Simulation summary

r²SCAN with HSE06 band edges predicts that MgIn on AlN(000-1) (remark: this method failed its lab check) has a Schottky barrier to the valence band of 4.28 eV.

r2SCAN gives a Ca2Au17(10-10) slab (space group R-3m, No. 166) a work function Φ of 4.72 eV.

HSE03 predicts that SrLa2Cu (space group P4mm) has a calculated energy band gap of 0.00 eV.

r2SCAN predicts that a random solid solution of Cu2Si0.5Ge0.5Se3 (space group Cc, No. 9) has an average silicon–selenium nearest-neighbour (NN) separation of 2.33 Å and an average germanium–selenium nearest-neighbour (NN) separation of 2.43 Å.

vdW-DF-cx gives lithium zinc bromide (Li2ZnBr4) (space group P-42m, No. 111) a calculated energy band gap of 3.61 eV.

LDA predicts that Ga3NAs2 (space group I-4m2, No. 119) (+0.8% isotropic strain within the (001) plane) has an E(ε) − E(0) of 1.045 meV/atom and an average in-plane normal stress (+ tensile, − compressive) of 1.193 GPa.

r2SCAN gives L12-ordered Fe3Pt a λ at the reflectance dip of 430 nm and a R at the reflectance dip of 51 %.

HSE06 gives Am(BF4)3 (space group P6_3/m, No. 176) a calculated energy band gap of 3.74 eV.